First-principles data

DFT-r2SCAN predicts that NbZn2Ga (No. 131) has a total magnetic moment per atom of 0.00 μ_B/atom. DFT-r2SCAN predicts that LiGaTeS (No. 9) has a total magnetic moment per atom of 0.00 μ_B/atom. a study of an altermagnet's splitting in HSE06 (with r2SCAN's k-mesh correction) predicts that AlRuO4 (No. 109) (remark: from a coarse k-mesh) has a mean altermagnetic spin-splitting energy calculated with the HSE06 hybrid functional of 0.151 eV. r2SCAN, of the electrons alone, at long wavelengths predicts that SrNpN3 (No. 72) has a refractive index of 3.484 and a birefringence of 0.951. DFT-PBE gives Ta2BSe2 (P-3m1) a calculated density of 8.91 g/cm3, a formation energy ΔEcp relative to the most competing phases of 5 meV/atom, an E_coh of 6.37 eV/atom and a DOS(EF) of 0.37 per eV per atom. DFT-r2SCAN gives ullmannite-type PdSbSe a calculated density of 7.82 g/cm3, a formation energy ΔEcp relative to the most competing phases of -71 meV/atom, an E_coh of 3.50 eV/atom and a DOS(EF) of 0.42 per eV per atom. In the lab, it shows a density of 8.09 g/cm³ (milotaite, calculated from X-ray cell). PET-MAD-S 1.6 (machine-learned potential) gives CdZnSe2 (No. 115) a volume per atom of 25.6 Å³/atom. r2SCAN+rVV10 predicts that IrSbP (No. 4) has a total magnetic moment per atom of 0.00 μ_B/atom.